Calculated properties

Q: What does r2SCAN give for Sc5SiTe4 (I4/m) (+4.5% biaxial strain in the (001) plane)?
A: The strain normal to the (001) plane is -1.569 %.

Task: estimate the HSE06 result for tetragonal CdSnTe4Zn2 (I-4) (ε_biax = +0.75% in the (001) plane).
Answer: strain normal to the (001) plane -1.118 %

Q: What does r2SCAN give for tetragonal BiInO2Sc (I4mm) (ε_biax = +1.2% in the (001) plane)?
A: The strain normal to the (001) plane is -0.719 %.

Task: estimate the r2SCAN result for BaSb2O6 (P4/mmm) (+1% biaxial strain in the (001) plane).
Answer: strain normal to the (001) plane -0.603 %

Q: What does r2SCAN give for tetragonal Al5RuTi (P4/mmm) (ε_biax = -1% in the (001) plane)?
A: The strain normal to the (001) plane is 0.734 %.

Q: What does r2SCAN give for Ba2Au4Zn3Ga (P-4m2) (+3% biaxial strain in the (001) plane)?
A: The strain normal to the (001) plane is -3.626 %.

Task: estimate the r2SCAN result for YLuV2Se8 (I-4) (+1.5% biaxial strain in the (001) plane).
Answer: strain normal to the (001) plane -1.730 %